First-principles data

- Li<sub>8</sub>Cu (I4/mmm, tetragonal), +2% (100) biaxial strain, out-of-plane dimension fixed: DFT (r2SCAN) (remark: doubtful) longest distance from Cu to its first shell of neighbours 2.861 Å